Crystal	Space group	Theory	C11 [GPa]	C12 [GPa]	C13 [GPa]	C33 [GPa]	C44 [GPa]	C66 [GPa]
intermetallic FeAgZn2	No. 123	DFT-r2SCAN	218	42.3	101	139	58.4	5.7